DFT results

amorphous silicon boron aluminum barium oxynitride (Si0.68B0.17Al0.09Ba0.06O1.294N0.344) by r²SCAN+rVV10 (remark: a learned potential made the glass) -> mass per unit volume 2.601 g/cm^3, Young's modulus 77.056 GPa, average number of nearest neighbors per cation 4.022, avg. bond length 1.776 Å, formation energy -2.489 eV per atom
Cd4SSe2Te (R3m, rhombohedral), under biaxial strain of +1% in the (10-10) plane by r²SCAN -> min. optical phonon freq. at Γ (imag. as negative) 24.58 cm-1
corundum-type Ta2Mg4O9 by LDA -> formation enthalpy -3.16 eV per atom
C14H18Ag2I4N2 (P-1) by r²SCAN+rVV10 shifted to the HSE06 gap -> calculated absorption onset relative to the band gap 0.21 eV, linear absorption coefficient (direct transitions, 589 nm) 0.00 per μm, maximum theoretical PV efficiency for a 0.5-micrometer-thick absorber (direct absorption only) 7.4 %
BaNiF4 (barium nickel tetrafluoride) (Cmc21, orthorhombic) by r²SCAN+U -> μ_spin(Ni) 1.73 μ_B; vs lab value: ordered moment 1.96 μB (orthorhombic, for Ni, 4.2 K)
Np3YK4S8 (R-3m, rhombohedral) by r²SCAN+rVV10 -> formation energy relative to the convex hull 0.0 meV/atom, cohesive energy (E_coh) 4.97 eV per atom, crystal density 4.72 g/cm^3, formation energy per atom including spin-orbit coupling -1.970 eV per atom
AlBN2 (P3m1, trigonal), under biaxial strain of +1.5% in the (0001) plane by LDA -> E_strained − E_unstrained 6.378 meV/atom, half-trace of the in-plane stress tensor (compression negative) 8.289 GPa
MoTi3Sr4O12 (C2/m, monoclinic) by r²SCAN+U -> highest spin moment in any atom-centred sphere 1.00 μ_B
C2H10CdCl4N2 (P21/c), (010) surface, ending in HCl over H, from the bulk band edges by HSE06 -> surface EA 2.80 eV
SrMnF6 (R-3) by r²SCAN+U -> C15 -14.5 GPa
H (hydrogen) (Pa-3, cubic), 1 GPa by HSE06+D3 (remark: doubtful: the pseudopotential, basis or grid may have caused an error) -> crystal density 0.198 g/cm^3; vs lab value: H2 (hcp, P63/mmc) at ambient pressure: density 0.088 g/cm³ (4 K)
Ge7Si25 (P1, triclinic), phosphorus at the germanium position, lattice site 1a (0.87 0.37 0.75), growth environment most favourable for its incorporation by r²SCAN with HSE06 band edges -> defect formation energy ΔH_D,q (q = +1, E_F = E_V) -0.18 eV, defect formation energy ΔH_D,q (q = 0, E_F = E_V) 0.85 eV
ScGe (scandium monogermanide) (Pnma, orthorhombic) by r²SCAN -> Im ε_inter at ħω = 3 eV 15, Im ε_inter at ħω = 5 eV 11
hexagonal delafossite CuScO2, uniaxially strained by -3% along [1-100], zero transverse strain by HSE06 -> calculated band gap 3.57 eV; vs lab value: unstrained CuScO2 (phase not stated): optical gap 3.3 eV
AuBaH2 (P21/c, monoclinic) by r²SCAN -> calculated smallest direct gap 1.89 eV, calculated band-gap energy (incl. SOC) 1.34 eV
LiKCs2Te2 (Ibam, orthorhombic) by HSE06 -> calculated band gap 2.96 eV
TaTlS3 (Pnma, orthorhombic), thallium-on-sulfur antisite defect, multiplicity 4, Wyckoff letter c, fractional position 0.31, 0.25, 0.5 by r²SCAN with HSE06 band edges (remark: further charges may be stable) -> unpaired electron count at charge +3 0.00, unpaired electron count at charge +2 1
TiTaSi (P-62m, hexagonal), at the lattice parameters of ZrTiSi by HSE06 -> calculated band gap 0.00 eV
In4Sr3Ba2 (P-3m1, trigonal) by r²SCAN -> 400–700 nm absorption cross section per volume of a sphere in water in the small-particle limit 31 μm²/μm³, 700–1350 nm absorption cross section per volume of a sphere in water in the small-particle limit 6.7 μm²/μm³
CaCuAl4Ge2 (R-3m) by PET-OMat-S (machine-learned potential) -> arithmetic mean of the Voigt and Reuss shear moduli 39.36 GPa, Young's modulus (Voigt–Reuss–Hill average) 98.16 GPa, C11 126.7 GPa, C12 42.72 GPa, C13 34.18 GPa, C33 108.9 GPa
NbCeO4Cl (C2/m, monoclinic) by r²SCAN -> electron mass parallel to the b-axis 43 mₑ
GaHg2Cl (P21/m, monoclinic) by r²SCAN+rVV10 -> unscreened free-electron (Drude) plasma energy 3.37 eV, minimum unscreened ħω_p over polarizations 0.87 eV, lowest bulk plasmon energy 9.05 eV, solar absorptance of an opaque sample 54 %, visible light transmission (VLT) through a 10 nm film 27 %, width of the energy range where the principal components of Re ε differ in sign 0.40 eV
TmHO (F-43m, cubic) by r²SCAN (remark: 4f levels left out) -> formation energy relative to the convex hull 0.0 meV/atom, crystal density 8.98 g/cm^3
CdAuNi2 (P4/mmm, tetragonal), uniaxially strained by -1% along [100] by r²SCAN+SOC -> electronic DOS in a window of about ±0.2 eV centered on the Fermi energy 0.990 states/eV per atom, Fermi velocity averaged over the Fermi surface 2.761 10⁵ m/s, E_strained − E_unstrained 0.464 meV/atom, σ_uniaxial (tensile > 0) -0.759 GPa
FeMnVTi (P4mm, tetragonal) by r²SCAN -> net magnetic moment μ 0.27 μ_B/atom
PtNiLa2 (Amm2, orthorhombic) by r²SCAN -> CIELAB lightness L* 78, a* coordinate in CIELAB color space -1, CIELAB b* 5, chroma (C*_ab) 5
Pt4Mg3Sc2 (C2/m, monoclinic) by r²SCAN -> width of the energy range where the principal components of Re ε differ in sign 0.00 eV, absorptive part ε_2 of the interband dielectric function averaged from 800 to 2500 nm 49
Sr8AgBi5 (I-4) by r²SCAN+rVV10 -> formation enthalpy -1.01 eV per atom
Ca8AlSn2 (Immm), 119Sn Mössbauer spectrum by r²SCAN -> Sn isomer shift δ (vs. CaSnO3 or SnO2) 1.74 mm/s, quadrupole splitting ΔE_Q of Sn 0.60 mm/s, electric field gradient V_zz at Sn -7.28 ×10²¹ V/m², quadrupole asymmetry parameter for tin 0.10
AuPtPd2Sc4 (R-3m, rhombohedral) by r²SCAN -> shear modulus G 41.8 GPa, Young's modulus 113 GPa, ν 0.35, crystal density 8.95 g/cm^3, bulk modulus under hydrostatic loading 127 GPa, A_U 0.03
Pd4S (tetrapalladium sulfide) (P-421c, tetragonal) by r²SCAN -> mean atomic volume 14.9 Å3/atom
GaPdIrHf (I-4m2, tetragonal) by r²SCAN -> electric field gradient V_zz at Ga 2.58 ×10²¹ V/m², quadrupole asymmetry parameter for gallium 0.00, unsigned quadrupole coupling constant (QCC) of Ga 10.7 MHz, highest Ga NQR frequency 5.34 MHz